Simulation summary

r2SCAN predicts that Ba2HgTeO6 (C2/m, No. 12) has a convex hull distance ΔE_hull of 0.0 meV atom⁻¹, a cohesive energy of the solid of 4.32 eV/atom, a theoretical density of 7.57 g/cc and a formation energy per atom including spin-orbit coupling of -1.920 eV/atom.